First-principles data

When Pd6Ag2BAs (space group R-3) is calculated with r²SCAN, the interband ε2 (0.5 eV) is 53, the interband ε2 (0.75 eV) is 37, the interband ε2 (1 eV) is 28, the interband ε2 (1.25 eV) is 25, the interband ε2 (1.5 eV) is 24 and the interband ε2 (2 eV) is 21.
We ran r²SCAN on Sc5Sn2Sb (space group I4/mcm) and found that its electrons outside the atoms per formula unit is 0.32.
When GeSi5C2 (space group Pmm2) (+1.2% uniaxial strain along [100]) is calculated with HISS, the lowest optical phonon at the zone centre (negative if imaginary) is 115.9 cm⁻¹.
We ran r2SCAN+rVV10 with HSE06 band edges on a missing Sc atom in AsS3Sc (space group Pnma) (in the growth limit that most favours this defect) (remark: further charges may be stable) and found that its formation energy with Fermi level at valence band top (charge +1) is 0.56 eV, its formation energy with Fermi level at valence band top (charge -1) is 2.28 eV and its formation energy with Fermi level at valence band top (charge -3) is 4.68 eV.
We ran r²SCAN on Al3CoHf3Pd2 (space group P-62m) and found that its electrons per atom (filled shells, Hf 5d) is 3.0, its band centre from the Fermi level (filled shells, Hf 5d) is -2.49 eV, its electrons per atom (filled shells, Co 3d) is 8.0, its band centre from the Fermi level (filled shells, Co 3d) is -1.55 eV, its electrons per atom (filled shells, Pd 4d) is 9.1 and its band centre from the Fermi level (filled shells, Pd 4d) is -4.21 eV.
When a missing Rh atom in BaGe4Rh2S6 (space group Pbca) is calculated with r2SCAN with HSE06 band edges, the unpaired electrons (charge +1) is 0.00, the unpaired electrons (charge 0) is 1, the unpaired electrons (charge -2) is 1 and the unpaired electrons (charge -3) is 0.00.
When MnGa (space group I41/amd) is calculated with r²SCAN, the formation energy is -0.21 eV per atom.
When a LaSe(100)/KNdS2(10-14) junction is calculated with r2SCAN+rVV10 (remark: this method failed a lab check: work of separation), the work of separation is 1.23 J/m².